At the r²SCAN+rVV10 level, Bi2TeS2 in R-3m shows a net magnetization of 0.0 Bohr magnetons per atom.

According to r²SCAN, Zn₄Ag₃Mg in #71 has a lightness in the CIE L*a*b* color space of 89, a CIE a* of 3, a b* (CIELAB color) of -1 and a CIELAB chroma of 3.

According to r²SCAN, Al₃CoW₂ in #166 (-3% biaxial strain in the (0001) plane) has a density of states within about 0.2 eV of the Fermi energy of 0.273 states/eV per atom, a strain energy per atom of 37.21 meV per atom and a half-trace of the in-plane stress tensor (compression negative) of -15.37 GPa.

According to MACE-MPA-0 (machine-learned potential), MoP₂ in #36 has an E_form of -0.5 eV per atom.

At the r²SCAN level, SnZnSc₂ in #123 shows a bare intraband plasma frequency ħω_p of 4.06 eV, a lowest principal unscreened plasma frequency of 3.59 eV, a lowest bulk plasmon energy of 14.04 eV, a fraction of incident sunlight absorbed by an opaque specimen of 48 %, a visible transmittance T_vis at a film thickness of 10 nm of 30 % and a width of the energy range where the principal components of Re ε differ in sign of 0.00 eV.

At the HSE06 with spin–orbit coupling level, β-PbO₂ in #136 shows an undoped electrical conductivity over relaxation time along the a axis at room temperature of 0.71 ×10¹⁸ per Ω m s, an undoped electrical conductivity over relaxation time along the a axis at 600 K of 3.0 ×10¹⁸ per Ω m s, an undoped electrical conductivity over relaxation time along the a axis at 900 K of 6.1 ×10¹⁸ per Ω m s, an undoped electrical conductivity over relaxation time along the c axis at room temperature of 0.85 ×10¹⁸ per Ω m s, an undoped electrical conductivity over relaxation time along the c axis at 600 K of 3.7 ×10¹⁸ per Ω m s and an undoped electrical conductivity over relaxation time along the c axis at 900 K of 7.5 ×10¹⁸ per Ω m s.

According to r²SCAN+rVV10 with HSE06 band edges, KMgF₃(100) (Pm3̄m) grown on Ge(100) (Fd3̄m) has a barrier height for holes going from KMgF₃ to Ge of -5.59 eV and a barrier height for electrons going from Ge to KMgF₃ of 3.53 eV.

According to r²SCAN+rVV10, AuK₂SbCl₆ in #1 has an average Bader charge of K of 0.88 e, an average Bader charge of Au of 0.32 e, an average Bader charge of Sb of 1.67 e and an average Bader charge of Cl of -0.62 e.

According to r²SCAN with spin–orbit coupling, holes in BaAl2Te4 in Cccm has a Seebeck coefficient at room temperature and a carrier concentration of 1e+18 cm⁻³ of 541 μV K⁻¹, a Seebeck coefficient at room temperature and a carrier concentration of 1e+19 cm⁻³ of 345 μV K⁻¹, a Seebeck coefficient at room temperature and a carrier concentration of 1e+20 cm⁻³ of 165 μV K⁻¹ and a Seebeck coefficient at room temperature and a carrier concentration of 1e+21 cm⁻³ of 47 μV K⁻¹.

According to SevenNet-0 (machine-learned potential), Cu₂VGe in #139 (+1% uniaxial strain along [110]) has a cell volume per atom of 13 Å³/atom.

At the r²SCAN level, LaAg2Si2 in I4/mmm shows an EFG tensor eigenvalue Vzz for Si of 1.25 ×10²¹ V/m² and a Si quadrupolar asymmetry parameter ηQ of 0.00.

According to r²SCAN+rVV10, 1T-TaSe2 in P-3m1 has an elastic constant C11 of 149 GPa, an elastic constant C12 of 26.9 GPa, an elastic constant C13 of 13.7 GPa, an elastic constant C33 of 47.6 GPa, an elastic constant C44 of 14.8 GPa and an elastic constant C14 of -5.8 GPa.

According to r²SCAN, CaZn3 in Cmcm has an average volume of calcium atoms by Bader partitioning of 14.0 Å^3 and an average volume of zinc atoms by Bader partitioning of 20.3 Å^3.

At the r²SCAN+rVV10 level, La6GeAs2Te3 in C2/m shows an elastic constant C46 of -9.9 GPa.

At the r²SCAN level, Hf4InC2Bi in P-6m2 shows a width of the energy range where the principal components of Re ε differ in sign of 0.00 eV and an interband ε2 averaged over 800–2500 nm of 34.

At the PBEsol level, Cs₂AsF₅ in #107 shows an E_form of -2.5 eV per atom.

At the r²SCAN level, BaSr2CaPt in P4/mmm shows a shear modulus of 13.1 GPa, a modulus of elasticity in tension of 33.2 GPa, a Poisson's ratio (μ) of 0.27, a mass density of 4.25 g/cm^3, an incompressibility K of 23.7 GPa and an A^U of 0.22.

At the PBEsol+DMFT at 600 K with a fixed double counting level, Na2Ti2NbTe5 in Pmm2 (double counting: fixed, bands: pbesol, kelvin: 600) shows a magnetic-ion share of the DMFT DOS at the gap edge where that share is smaller (0 if gapless or if a wide band sets the gap) of 0.00 %.

At the r²SCAN+U level, a random solid solution of BaMoₓZr₁₋ₓO₃ (x = 0.5) in #123 shows a cell volume per atom of 14 Å³/atom.

According to r²SCAN, SnZn₃Ti₄ in #51 has an EFG tensor eigenvalue Vzz for Sn of -13.4 ×10²¹ V/m² and a Sn quadrupolar asymmetry parameter ηQ of 0.43.

According to r²SCAN+rVV10, Rb2AuIBr6 in P21/c has an average volume of rubidium atoms by Bader partitioning of 29.1 Å^3, an average volume of gold atoms by Bader partitioning of 22.8 Å^3, an average volume of iodine atoms by Bader partitioning of 43.2 Å^3 and an average volume of bromine atoms by Bader partitioning of 37.9 Å^3.

According to r²SCAN, Ga₂Pt₈Sb in #12 has a bare intraband plasma frequency ħω_p of 4.42 eV, a lowest principal unscreened plasma frequency of 4.09 eV, a plasmonic quality factor −ε1/ε2 at 633 nm of 0.21, a fraction of incident sunlight absorbed by an opaque specimen of 38 %, a visible transmittance T_vis at a film thickness of 10 nm of 24 % and a width of the energy range where the principal components of Re ε differ in sign of 0.00 eV.

At the r²SCAN level, ordered Mg₀.₇₅Cd₀.₁₂₅Zn₀.₁₂₅O in #123 (remark: without LO-TO splitting) shows a highest phonon wavenumber at q = 0 (without LO–TO splitting) of 632 cm-1.

At the HSE06 level, CaCu3Cr2Sb2O12 in Pn-3 shows a theoretical VBM–CBM gap of 3.3 eV.